First-principles data

formula & theory & remark & valence offset (film less substrate) [eV] & conduction offset (film less substrate) [eV] \\
\hline
SrTe(100) (Fm$\bar{3}$m) grown on RbBr(100) (Fm$\bar{3}$m), fit 2 & r2SCAN+rVV10 with HSE06 band edges & - & 2.15 & -1.01 \\
I41/amd LuPO4(110) on Pmn21 Cu2MgSiS4(110) & r2SCAN+rVV10 with HSE06 band edges & - & -3.61 & 1.57 \\
BaTiO$_3$(010) (Amm2) grown on ZrO$_2$(110) (Fm$\bar{3}$m) & r2SCAN+rVV10 with HSE06 band edges & - & -0.30 & -1.78 \\
ZnSiAs$_2$(110) (I$\bar{4}$2d) grown on ZnGeP$_2$(110) (I$\bar{4}$2d) & r2SCAN+rVV10 with HSE06 band edges & not checked against measurements & 0.27 & 0.10 \\
AlInAs$_2$(100) (P$\bar{4}$m2) [zincblende (110)] grown on AlGaAs$_2$(112) (P$\bar{4}$m2) [zincblende (110)], fit 4 & r2SCAN+rVV10 with dielectric-dependent hybrid r2SCAN band edges & not checked against measurements & 0.14 & -0.13 \\
CaWO$_4$(112) (I4$_1$/a) grown on In$_2$Se$_3$(10$\bar{1}$0) (P6$_1$) & r2SCAN+rVV10 with HSE06 band edges & - & -2.71 & 1.01 \\
MgCl$_2$(0001) (P$\bar{3}$m1) grown on La$_2$O$_2$S(01$\bar{1}$1) (P$\bar{3}$m1), fit 3 & r2SCAN+rVV10 with HSE06 band edges & - & -3.39 & -0.470 \\
InSe(0001) (R3m) grown on AlInP$_2$(100) (P$\bar{4}$m2) [zincblende (110)] & r2SCAN+rVV10 with HSE06 band edges & - & 0.05 & -1.01 \\
SrMg$_2$N$_2$(0001) (P$\bar{3}$m1) grown on Ge(111) (Fd$\bar{3}$m), fit 2 & r2SCAN+rVV10 with HSE06 band edges & - & -0.723 & 1.55 \\
PbTiO$_3$(100) (Pm$\bar{3}$m) grown on MoSe$_2$(0001) (P6$_3$/mmc) & r2SCAN+rVV10 with HSE06 band edges & - & -0.200 & 1.11 \\
F-43m GaAs(110) on C2/m HgCdO2(11-1) & r2SCAN+rVV10 with HSE06 band edges & - & 1.41 & 0.86 \\
HfO$_2$(010) (Pbca) grown on TaON(100) (P2$_1$/c) & r2SCAN+rVV10 with HSE06 band edges & - & -1.57 & 1.36 \\
Ca$_3$PN(110) (Pm$\bar{3}$m) grown on Si(110) (Fd$\bar{3}$m) & r2SCAN+rVV10 with HSE06 band edges & - & 0.08 & 0.58 \\
SiGe(110) (F$\bar{4}$3m) grown on InSb(110) (F$\bar{4}$3m) & r2SCAN+rVV10 with HSE06 band edges & - & 0.428 & 1.35 \\
Pnma Sr3GeO(010) on I4/mmm SrO2(001) & r2SCAN+rVV10 with HSE06 band edges & - & 3.97 & -0.0796 \\
SiC$_2$N$_4$(100) (Pn$\bar{3}$m) grown on HgCdO$_2$(100) (C2/m) & r2SCAN+rVV10 with HSE06 band edges & - & -0.19 & 3.52 \\